Simulation summary

crystal & symmetry & theory & result \\
\hline
Rb$_{2}$Se$_{2}$S & Cmc2$_{1}$, No. 36 & r2SCAN+rVV10 & DOS effective mass m$_{d}$* of the conduction band 0.85 m0; effective density of states for electrons at room temperature 2e+19 cm^-3; CB1–CB2 separation 1.20 eV; effective mass of holes 3.5 m0; density-of-states mass m$_{d}$* for holes 6.1 m0; effective valence band density of states (300 K) 3.7e+20 cm^-3 \\
FrMn(HSO4)(SO4)·2H2O & P1 & r2SCAN+U & DOS effective mass m$_{d}$* of the conduction band 0.30 m0; effective density of states for electrons at room temperature 4.2e+18 cm^-3; energy separation to the next conduction band of the same spin 1.84 eV; energy separation to the opposite-spin conduction band minimum 0.17 eV; effective mass of holes 7.4 m0; density-of-states mass m$_{d}$* for holes 6.2 m0 \\
PuH$_{2}$Cl$_{6}$ & C2/c, No. 15 & r2SCAN+rVV10 & DOS effective mass m$_{d}$* of the conduction band 9.9 m0; effective density of states for electrons at room temperature 7.8e+20 cm^-3; energy separation to the next conduction band of the same spin 0.00 eV; energy separation to the opposite-spin conduction band minimum 1.13 eV; effective mass of holes 14 m0; density-of-states mass m$_{d}$* for holes 8.0 m0 \\
SrScO(AsO$_{4}$) & C2/c, No. 15 & DFT (r2SCAN) & DOS effective mass m$_{d}$* of the conduction band 0.52 m0; effective density of states for electrons at room temperature 9.4e+18 cm^-3; CB1–CB2 separation 1.28 eV; effective mass of holes 1.3 m0; density-of-states mass m$_{d}$* for holes 6.9 m0; effective valence band density of states (300 K) 4.5e+20 cm^-3 \\
NpO$_{2}$ & Fm$\bar{3}$m, No. 225 & DFT (r2SCAN) & DOS effective mass m$_{d}$* of the conduction band 8.6 m0; effective density of states for electrons at room temperature 6.3e+20 cm^-3; energy separation to the next conduction band of the same spin 0.44 eV; energy separation to the opposite-spin conduction band minimum 0.88 eV; effective mass of holes 3.8 m0; density-of-states mass m$_{d}$* for holes 7.4 m0 \\
VO$_{2}$F & Pnma, No. 62 & r2SCAN+rVV10 & DOS effective mass m$_{d}$* of the conduction band 5.2 m0; effective density of states for electrons at room temperature 3e+20 cm^-3; CB1–CB2 separation 0.00 eV; effective mass of holes 2.6 m0; density-of-states mass m$_{d}$* for holes 6.5 m0; effective valence band density of states (300 K) 4.2e+20 cm^-3 \\
ZrHSeI & R3m, No. 160 & r2SCAN+rVV10 & DOS effective mass m$_{d}$* of the conduction band 4.1 m0; effective density of states for electrons at room temperature 2.1e+20 cm^-3; CB1–CB2 separation 0.47 eV; effective mass of holes 0.95 m0; density-of-states mass m$_{d}$* for holes 3.1 m0; effective valence band density of states (300 K) 1.4e+20 cm^-3 \\
Na$_{2}$Zn(CO$_{3}$)$_{2}$ & R$\bar{3}$, No. 148 & DFT (r2SCAN) & DOS effective mass m$_{d}$* of the conduction band 0.78 m0; effective density of states for electrons at room temperature 1.7e+19 cm^-3; CB1–CB2 separation 1.11 eV; effective mass of holes 6.0 m0; density-of-states mass m$_{d}$* for holes 12 m0; effective valence band density of states (300 K) 9.8e+20 cm^-3 \\
C$_{6}$H$_{16}$B$_{10}$ & P$\bar{1}$, No. 2 & r2SCAN+rVV10 & DOS effective mass m$_{d}$* of the conduction band 2.5 m0; effective density of states for electrons at room temperature 1e+20 cm^-3; CB1–CB2 separation 0.13 eV; effective mass of holes 19 m0; density-of-states mass m$_{d}$* for holes 11 m0; effective valence band density of states (300 K) 9.4e+20 cm^-3 \\
Rb2CaSn2Se4 & C2/m & r2SCAN+rVV10 & DOS effective mass m$_{d}$* of the conduction band 0.70 m0; effective density of states for electrons at room temperature 1.5e+19 cm^-3; CB1–CB2 separation 0.63 eV; effective mass of holes 0.62 m0; density-of-states mass m$_{d}$* for holes 2.3 m0; effective valence band density of states (300 K) 8.5e+19 cm^-3 \\
Rb$_{3}$Li$_{2}$F$_{5}$ & I4/mmm, No. 139 & DFT (r2SCAN) & DOS effective mass m$_{d}$* of the conduction band 0.58 m0; effective density of states for electrons at room temperature 1.1e+19 cm^-3; CB1–CB2 separation 1.23 eV; effective mass of holes 3.2 m0; density-of-states mass m$_{d}$* for holes 10 m0; effective valence band density of states (300 K) 8.5e+20 cm^-3 \\
Fr$_{2}$Rb$_{3}$IO$_{6}$ & C2/m, No. 12 & DFT (r2SCAN) & DOS effective mass m$_{d}$* of the conduction band 0.38 m0; effective density of states for electrons at room temperature 5.9e+18 cm^-3; CB1–CB2 separation 2.37 eV; effective mass of holes 8.0 m0; density-of-states mass m$_{d}$* for holes 14 m0; effective valence band density of states (300 K) 1.4e+21 cm^-3 \\
KNaTiBr$_{6}$ & P312, No. 149 & r2SCAN+rVV10 & DOS effective mass m$_{d}$* of the conduction band 9.4 m0; effective density of states for electrons at room temperature 7.3e+20 cm^-3; CB1–CB2 separation 0.00 eV; effective mass of holes 10 m0; density-of-states mass m$_{d}$* for holes 17 m0; effective valence band density of states (300 K) 1.7e+21 cm^-3 \\
Tl$_{2}$Pb$_{2}$O$_{3}$ & C2/c, No. 15 & DFT (r2SCAN) & DOS effective mass m$_{d}$* of the conduction band 0.54 m0; effective density of states for electrons at room temperature 9.8e+18 cm^-3; CB1–CB2 separation 0.45 eV; effective mass of holes 1.6 m0; density-of-states mass m$_{d}$* for holes 1.6 m0; effective valence band density of states (300 K) 5.3e+19 cm^-3 \\
Ca$_{3}$MgBr$_{6}$Cl$_{2}$ & C2/m, No. 12 & r2SCAN+rVV10 & DOS effective mass m$_{d}$* of the conduction band 0.53 m0; effective density of states for electrons at room temperature 9.7e+18 cm^-3; CB1–CB2 separation 0.40 eV; effective mass of holes 2.3 m0; density-of-states mass m$_{d}$* for holes 3.0 m0; effective valence band density of states (300 K) 1.3e+20 cm^-3 \\
CuScSnS$_{3}$ & Pnma, No. 62 & DFT (r2SCAN) & DOS effective mass m$_{d}$* of the conduction band 2.8 m0; effective density of states for electrons at room temperature 1.2e+20 cm^-3; CB1–CB2 separation 0.00 eV; effective mass of holes 1.8 m0; density-of-states mass m$_{d}$* for holes 2.1 m0; effective valence band density of states (300 K) 7.4e+19 cm^-3 \\
CsNiH3 & P63/mmc & DFT (r2SCAN) & DOS effective mass m$_{d}$* of the conduction band 2.5 m0; effective density of states for electrons at room temperature 9.7e+19 cm^-3; energy separation to the next conduction band of the same spin 0.00 eV; effective mass of holes 1.6 m0; density-of-states mass m$_{d}$* for holes 3.9 m0; effective valence band density of states (300 K) 2e+20 cm^-3 \\
Tl$_{2}$CdBr$_{3}$Cl & Immm, No. 71 & r2SCAN+rVV10 & DOS effective mass m$_{d}$* of the conduction band 0.35 m0; effective density of states for electrons at room temperature 5.3e+18 cm^-3; CB1–CB2 separation 1.83 eV; effective mass of holes 0.85 m0; density-of-states mass m$_{d}$* for holes 2.4 m0; effective valence band density of states (300 K) 9.2e+19 cm^-3 \\
Na$_{2}$CdMnCl$_{6}$ & R3, No. 146 & r2SCAN+U & DOS effective mass m$_{d}$* of the conduction band 0.51 m0; effective density of states for electrons at room temperature 9.1e+18 cm^-3; energy separation to the next conduction band of the same spin 0.59 eV; effective mass of holes 1.6 m0; density-of-states mass m$_{d}$* for holes 2.7 m0; effective valence band density of states (300 K) 1.1e+20 cm^-3 \\
K5CuPoO2 & P4/mmm & r2SCAN+rVV10 & DOS effective mass m$_{d}$* of the conduction band 1.2 m0; effective density of states for electrons at room temperature 3.1e+19 cm^-3; CB1–CB2 separation 1.46 eV; effective mass of holes 5.3 m0; density-of-states mass m$_{d}$* for holes 8.2 m0; effective valence band density of states (300 K) 5.9e+20 cm^-3 \\
Mg3ReH7 & P63/mmc & DFT (r2SCAN) & DOS effective mass m$_{d}$* of the conduction band 3.2 m0; effective density of states for electrons at room temperature 1.4e+20 cm^-3; CB1–CB2 separation 0.17 eV; effective mass of holes 3.4 m0; density-of-states mass m$_{d}$* for holes 7.9 m0; effective valence band density of states (300 K) 5.6e+20 cm^-3 \\
Li$_{6}$PuO$_{6}$ & R$\bar{3}$m, No. 166 & DFT (r2SCAN) & DOS effective mass m$_{d}$* of the conduction band 50 m0; effective density of states for electrons at room temperature 8.8e+21 cm^-3; energy separation to the next conduction band of the same spin 0.00 eV; density-of-states mass m$_{d}$* for holes 24 m0; effective valence band density of states (300 K) 2.9e+21 cm^-3; valence-band separation E$_{v1}$ − E$_{v2}$ within the VBM spin channel 0.88 eV \\
Nb$_{3}$P$_{6}$TeO$_{24}$ & R3, No. 146 & DFT (r2SCAN) & DOS effective mass m$_{d}$* of the conduction band 5.9 m0; effective density of states for electrons at room temperature 3.6e+20 cm^-3; energy separation to the next conduction band of the same spin 0.02 eV; energy separation to the opposite-spin conduction band minimum 0.12 eV; effective mass of holes 13 m0; density-of-states mass m$_{d}$* for holes 8.4 m0 \\
Na3Tl3CdCl8 & R-3m & r2SCAN+rVV10 & DOS effective mass m$_{d}$* of the conduction band 0.61 m0; effective density of states for electrons at room temperature 1.2e+19 cm^-3; CB1–CB2 separation 0.62 eV; effective mass of holes 1.1 m0; density-of-states mass m$_{d}$* for holes 1.6 m0; effective valence band density of states (300 K) 5e+19 cm^-3 \\